DFT results

- ordered AlTeBr0.5I0.5 in #1: PET-MAD-S 1.6+D3(BJ) (machine-learned potential) unit cell volume (6 atoms) 212.5 Å³, volume per atom 35.42 Å³
- LaNi2B2C in #139: r²SCAN unit cell volume 139.6 Å³, number of formula units Z 2
- PtNiGeSi in #6: LDA unit cell volume (8 atoms) 110.3 Å³
- K2HfTaO6 in #225: LDA unit cell volume (40 atoms) 521.7 Å³
- VOs in Pm-3m: r²SCAN unit cell volume (2 atoms) 27.05 Å³
- tetragonal perovskite BaTiO3: rigid-ion Morse (force field) (remark: doubtful) unit cell volume 64.13 Å³, number of atoms in the cell 5
- ThSn2O4 in #139: r2SCAN+rVV10 unit cell volume (Z = 2) 229.0 Å³
- Sn2TaZrO6 in #160: MACE-MPA-0 (machine-learned potential) unit cell volume (hexagonal axes) 444.5 Å³, number of formula units Z 3
- diamond (C): HSE06 unit cell volume 44.66 Å³, number of atoms in the cell 8
- NbV5Ni2 in #115: HSE06 unit cell volume (8 atoms) 103.6 Å³
- Y7ScO12 in #15: r2SCAN+rVV10 unit cell volume 1154 Å³, number of atoms in the cell 80
- Cd2HgSSe2 in P3m1: HSE06 unit cell volume (6 atoms) 168.1 Å³
- TaGe in #216: RPBE unit cell volume 205.8 Å³, number of atoms in the cell 8
- Na2AuSb in #63: HSE06 unit cell volume 417.6 Å³, number of formula units Z 4
- Al5As4Sb in #44: HISS unit cell volume 476.4 Å³, number of formula units Z 2
- Na4Al2TaNbO10 in #6: r²SCAN unit cell volume 434.2 Å³, number of formula units Z 2
- Ba3NaTa4Ir4 in I4mm: r²SCAN unit cell volume (24 atoms) 636.8 Å³
- InCl in #63: r²SCAN unit cell volume (Z = 4) 236.0 Å³, volume per atom 29.50 Å³
- TaCr3Si4 in #146: PBEsol unit cell volume (hexagonal axes) 307.7 Å³, number of atoms in the cell 24
- NbTi3O8 in #12: PBEsol unit cell volume (24 atoms) 257.1 Å³, volume per atom 10.71 Å³
- GaAl6Sb4As3 in #160: PBEsol unit cell volume (hexagonal axes) 1109 Å³, number of atoms in the cell 42
- B6P5N in #157: PBE unit cell volume 128.0 Å³, number of formula units Z 1
- WReS2Se2 in R3m: PBE+D3(BJ) unit cell volume (hexagonal axes) 332.2 Å³, number of atoms in the cell 18, volume per atom 18.45 Å³
- Cs2SiCl3F3 in #42: LDA unit cell volume (36 atoms) 840.8 Å³
- wurtzite BN: LDA unit cell volume 22.99 Å³, number of formula units Z 2
- Mg2Sc6O in #225: MACE-MPA-0 (machine-learned potential) unit cell volume (36 atoms) 760.0 Å³, volume per atom 21.11 Å³
- WMoSn in I4/mmm: r2SCAN+rVV10 unit cell volume (12 atoms) 222.4 Å³, volume per atom 18.53 Å³
- InHSe in P-1: vdW-DF-C09 unit cell volume (6 atoms) 148.4 Å³, volume per atom 24.73 Å³
- rock-salt CsH: MACE-MPA-0 (machine-learned potential) unit cell volume 255.6 Å³, number of formula units Z 4, volume per atom 31.96 Å³
- In3Al5PAs7 in R3m: r²SCAN unit cell volume (hexagonal axes) 1178 Å³, number of formula units Z 3, volume per atom 24.55 Å³
- Tl2HgO2 in P-3m1: r2SCAN+rVV10 unit cell volume 111.2 Å³, number of atoms in the cell 5
- A15 V3Ir in #223: HSE06+D3 unit cell volume (Z = 2) 101.4 Å³